Calculated properties

Task: estimate the DFT (r2SCAN) result for Na3Sm2BiS6 in C2/m.
Answer: atomic volume 23.8 Å3/atom

Q: What does DFT (r2SCAN) give for A15 V3Ga in Pm-3n?
A: The vanadium phonon band centre is 203 1/cm and the gallium phonon band centre is 189 1/cm.

Q: What does r2SCAN+rVV10 give for Cs3PaCl8 in I-42m?
A: The Pa–Cl nearest-neighbor distance is 2.66 angstrom and the Cs–Cl nearest-neighbor distance is 3.39 angstrom.

Task: estimate the SOGGA11 result for SrAl2Ge2 in Fmmm.
Answer: average DOS within approximately ±0.4 eV of the Fermi level 0.218 states/eV per atom

Task: estimate the DFT (r2SCAN) result for MgPdCuZn in F-43m.
Answer: reflectance at 450 nm 36 %, reflectance at 550 nm 80 %, reflectance at 633 nm 94 % and reflectance at 650 nm 94 %

Q: What does hybrid DFT (HSE06) give for P on La's site in amorphous La2Si2O7 (remark: this method failed its lab check; a learned potential made the glass)?
A: The standard deviation of the (+2/+1) trap level above EV among sites is 0.39 eV, the standard deviation of the (+1/0) trap level above EV among sites is 0.39 eV, the standard deviation of the (0/-1) trap level above EV among sites is 0.44 eV and the standard deviation of the (+2/0) trap level above EV among sites is 0.32 eV.

Q: What does DFT (r2SCAN) give for ThRhSn in P-62m?
A: The mean atoms-in-molecules (AIM) basin volume for Th is 22.5 Å^3, the mean atoms-in-molecules (AIM) basin volume for Rh is 22.4 Å^3 and the mean atoms-in-molecules (AIM) basin volume for Sn is 22.8 Å^3.

Q: What does DFT (r2SCAN) give for LaGaTe2 in P2_1/m?
A: The ΔEf is -1.25 eV/atom.

Q: What does PBE0 give for a La dopant on a Hf site adjacent to a La dopant on a Zr site in HfZrO4 in Pc (atomically ordered alloy) (remark: the host may rearrange around La_Hf–La_Zr(+2); the host may rearrange around La_Hf(+1); the host may rearrange around La_Zr(+1))?
A: The Eb (energy cost of separating the pair) for La(Hf)^+ + La(Zr)^+ ⇌ (La(Hf)–La(Zr))^2+ is 0.83 eV.

Task: estimate the r2SCAN+rVV10 result for Fr2HgPdCl6 in I4/mmm.
Answer: energy above the convex hull 0.0 meV atom⁻¹, volumetric mass density 5.43 g/cc and formation energy E_f calculated with spin–orbit coupling (SOC) -1.461 eV/atom

Task: estimate the hybrid DFT (HSE06) result for NaCoGaF6 in P-31c.
Answer: largest magnitude of the magnetisation integrated over one Co-centred atomic sphere 2.66 μB

Task: estimate the DFT (r2SCAN) result for Nd2Zn6Ge3 in P-62m.
Answer: density of states at the Fermi level 0.12 per eV per atom

Q: What does r2SCAN+rVV10 give for CsSrSbCl6 in P312?
A: The hole effective mass in the ab plane is 23 m_e and the hole effective mass along c is 19 m_e.

Task: estimate the r2SCAN+U result for BaMn(SO4)2 in C2/m.
Answer: ΔEf -2.18 eV/atom

Task: estimate the r2SCAN with HSE06 band edges result for an O monovacancy in niocalite Ca7NbSi4O17F (Wyckoff site 2a, (x, y, z) = (0.64, 0.27, 0.18), atomic chemical potentials minimizing the defect formation energy) (remark: further charges may be stable).
Answer: formation energy (EF = Eg/2) 0.34 eV

Task: estimate the dielectric-dependent PBE0 result for amorphous La0.7Al0.3O1.5 on GaN (remark: a learned potential made the glass).
Answer: calculated band gap of the dielectric 5.51 eV

Q: What does HSEsol give for Li2Sn3Br8 in C2/m?
A: The calculated minimum direct energy gap is 3.01 eV, the calculated band gap with SOC is 2.96 eV, the volumetric mass density is 4.09 g/cc and the energy above the convex hull of competing phases is 46 meV atom⁻¹.

Q: What does r2SCAN with HSE06 band edges give for Si (110) covered by VSi2, with Sb segregation (remark: this method failed its lab check)?
A: The Ec − EF at the interface is 0.35 eV and the EF − Ev at the interface is 0.77 eV.

Q: What does Boltzmann equation in the hybrid HSE06, with Ga's mass set to 52 give for GaVO4 in Cmcm (temperature: 300, mass of: Ga, mass: 52.0)?
A: The direction-averaged lattice thermal conductivity κ_lat at 300 K from the HSE06 phonon BTE with one element's atomic mass altered is 12.02 W m-1 K-1, the phonon thermal conductivity κph in the best heat-conducting direction at 300 K from HSE06 Boltzmann transport, with the mass of one atomic species altered is 15.04 W m-1 K-1, the lowest directional κL at 300 K from the HSE06 phonon Boltzmann transport equation with one element's mass modified is 9.73 W m-1 K-1, the lattice thermal conductivity anisotropy ratio κ_max/κ_min at 300 K (BTE, HSE06, one element's mass changed) is 1.55, the average isotopically pure lattice thermal conductivity at 300 K (BTE, HSE06, atomic mass of one element changed) is 12.07 W m-1 K-1 and the mean relative phonon linewidth at 300 K (BTE, HSE06, one element's mass changed) is 1.74 %.

Task: estimate the DFT (r2SCAN) result for TlZr2(PO4)3 in R-3c.
Answer: atomic volume 14.9 Å3/atom

Task: estimate the DFT (r2SCAN) result for Ca3Co2Ga7 in Cmmm.
Answer: EFG tensor eigenvalue Vzz for Co 1.93 ×10²¹ V/m², Co quadrupolar asymmetry parameter ηQ 0.41, Co quadrupolar coupling magnitude 19.6 MHz and highest-frequency Co NQR line 4.14 MHz

Q: What does hybrid DFT (HSE06) give for Hf3ZrPd4Ge4 in Cm (+1% uniaxial strain parallel to [100])?
A: The average DOS within approximately ±0.4 eV of the Fermi level is 0.205 states/eV per atom.

Task: estimate the DFT (r2SCAN) result for Rb2Zr(IO3)6 in R-3 (evaluated at temperature T = 300 K).
Answer: phonon frequency below which 50% of the heat is carried for a grain size of 100 nm 39 1/cm and phonon frequency below which 90% of the heat is carried for a grain size of 100 nm 246 1/cm

Q: What does PET-OMat-S (machine-learned potential) give for ScInAl2N4 in P-4m2 ((001) plane strained biaxially by +2.4%, remaining dimensions unchanged)?
A: The strain energy per atom is 15.01 meV atom⁻¹ and the mean in-plane stress σ∥ (positive = tensile) is 7.452 GPa.